Simulation summary

| compound | symmetry | system | functional | remark | theoretical band gap [eV] |
|---|---|---|---|---|---|
| Na2CdRh2O6 | C2/m | - | r²SCAN | - | 0.00 |
| CaMo2O4 | Pnma | - | HSE | - | 2.83 |
| Sc2InS | - | (11-20)-oriented film, ca. 9 Å thick, in the ordered crystal's own setting, outermost S sites occupied by O | r²SCAN | - | 0.00 |
| Np2O(PO4)2 | Cmce | - | HSE | - | 3.39 |
| Au2Ag3(10-11) surface | R-3m | d_slab = 9.9 Å | HSE | - | 0.00 |
| LiAl(CN2)2 | Pbcn | - | GW (G₀W₀@r2SCAN) | - | 6.34 |
| ScCl3 | R-3 | - | GW (G₀W₀@HSE06) | - | 7.05 |
| Cs4Pr6C2I13 | I4_1/amd | - | HSE | 4f levels left out | 0.27 |